When a cubic BAs (110)/orthorhombic perovskite YScO₃ (001) junction is calculated with r2SCAN+rVV10, the work of separation (WoS) is 2.16 J/m^2, the shortest film–substrate distance is 1.43 angstrom and the interfacial dipole shift is 3.44 eV.
When an orthorhombic Ag₃Sn (100)/hexagonal AlN (101̄0) stack is calculated with r2SCAN+rVV10 with HSE06 band edges (remark: this method failed a lab check: a barrier's change between two metals on one substrate), the Schottky barrier Φn is 2.99 eV and the Schottky barrier Φp is 2.65 eV.
When CoSi2Al6 in P-62m is calculated with r²SCAN, the electronic DOS in a window of about ±0.2 eV centered on the Fermi energy is 0.191 states/eV per atom.
We ran r2SCAN with HSE06 band edges on a Sb₃W gate electrode on ZrO₂ (remark: a learned potential made the glass; doubtful) and found that its Schottky barrier Φp is 3.267 eV.